Calculated properties

crystal; symmetry; system; theory; remark; result
Na₂LiVS₂Se₂; P2; -; r2SCAN meta-GGA; -; "density ρ 1.872 g/cm3; average nearest-neighbor distance 2.379 Å; cell length a 6.067 Å; b 6.917 Å; lattice constant c 6.913 Å; conventional unit cell angle β 94.77 °"
InGeF₃; P2₁; -; r²SCAN+rVV10; -; "electric field gradient Vzz at In -4.04 ×10²¹ V/m²; electric field gradient asymmetry η at the indium nucleus 0.66; magnitude of CQ(In) 75.5 MHz; maximum indium nuclear quadrupole resonance (NQR) frequency 12.1 MHz; electric field gradient Vzz at Ge -19.0 ×10²¹ V/m²; electric field gradient asymmetry η at the germanium nucleus 0.07"
Zr₂TiNi₄Sb₄ (zirconium titanium nickel antimonide); I-42m; P dopant on a Sb site (P_Sb) (site 1 of 2), site fraction 1/12; DFT (PBEsol); -; substitution energy E_sub 0.01 eV
C₄H₈CuN₄O₈ (110); C2/c; O-terminated, with H beneath, from the bulk band edges; HSE06 hybrid DFT; -; E_vac − E_VBM 8.20 eV
Ag2VO2(AsO4); P-1; holes; HSE06+SOC; The holes are so heavy that they may hop rather than move in bands, which the calculation assumes; "maximum power factor divided by relaxation time at 300 K 10 ×10¹⁰ W/(m K² s); maximum power factor divided by relaxation time at 600 K 13 ×10¹⁰ W/(m K² s); maximum power factor divided by relaxation time at 900 K 14 ×10¹⁰ W/(m K² s)"
LuC₈ (lutetium carbide); P6/mmm; -; MACE-MPA-0 (machine-learned potential); -; B0 241 GPa
PaRu₂In intermetallic; Fm-3m; (001) plane strained biaxially by +0.8%; PET-MAD-S 1.6 (machine-learned potential); -; average volume per atom 18.2 Å³/atom
Ca5Al2P6; Pbam; -; r²SCAN+SOC; The undoped crystal's own electrons and holes change the coefficient by 10 μV/K or more up to 10¹⁹ per cm³ at 900 K, and the second set's often at heavier doping and lower temperature too. Those values hang on the gap, and on giving electrons and holes the same relaxation time. r2SCAN usually makes a gap too narrow. HSE06 gives these bands a gap of 1.19 eV; "undoped electrical conductivity over relaxation time at 600 K 0.0046 ×10¹⁸ per Ω m s; undoped electrical conductivity over relaxation time at 900 K 0.095 ×10¹⁸ per Ω m s"